First-principles data

We ran r²SCAN on Rb<sub>2</sub>NbO<sub>3</sub>(OH) [P1] and found that its volume of the unit cell is 125.9 Å³ and its number of atoms in the cell is 8.
We ran r²SCAN on Al<sub>2</sub>PSb [P4/mmm] and found that its volume of the unit cell is 80.03 Å³ and its number of atoms in the cell is 4.
We ran GGA-PBEsol on Co5CuAl4 [P4/mmm] and found that its volume of the unit cell (Z = 1) is 111.6 Å³.
When Co<sub>2</sub>P<sub>2</sub>O<sub>7</sub> [P2<sub>1</sub>/c] is calculated with r2SCAN+U, the volume of the unit cell (22 atoms) is 236.9 Å³.
When La4Ni13 [R-3m] is calculated with r²SCAN, the volume of the unit cell (hexagonal axes, 51 atoms) is 791.5 Å³.
When Pb<sub>2</sub>HfTiO<sub>6</sub> [P4/mmm] is calculated with rSCAN, the volume of the unit cell (10 atoms) is 130.0 Å³.
We ran r²SCAN on Rb<sub>2</sub>ZrSiO<sub>5</sub> [Pnma] and found that its volume of the unit cell is 521.6 Å³ and its number of formula units Z is 4.
We ran r²SCAN on Li3SF [P63/mmc] and found that its volume of the unit cell (Z = 2) is 137.4 Å³.
We ran GGA-PBE on La<sub>2</sub>Os [I4/mmm] and found that its volume of the unit cell is 150.2 Å³ and its number of formula units Z is 2.
We ran r²SCAN on Hg<sub>2</sub>MoO<sub>4</sub>·H<sub>2</sub>O [P1] and found that its volume of the unit cell is 172.3 Å³ and its number of formula units Z is 1.
When Pb<sub>2</sub>SnTiO<sub>6</sub> [P4/mmm] is calculated with LDA, the volume of the unit cell is 124.0 Å³ and the number of atoms in the cell is 10.
When MgTe [R3m] is calculated with r2SCAN+rVV10, the volume of the unit cell (hexagonal axes, Z = 9) is 601.4 Å³.
When Ba2Cu [I4/mmm] is calculated with HISS, the volume of the unit cell (6 atoms) is 253.9 Å³.
When PbGe [F-43m] is calculated with MS2, the volume of the unit cell (Z = 4) is 249.1 Å³.
We ran PBEsol, at 300 K with vibrations, on the crystal relaxed again in that on MgCu2-type CaAl<sub>2</sub> and found that its volume of the unit cell (Z = 8) is 509.5 Å³.
When δ-TaN [Fm-3m] is calculated with GGA-PBEsol, the volume of the unit cell (8 atoms) is 83.80 Å³.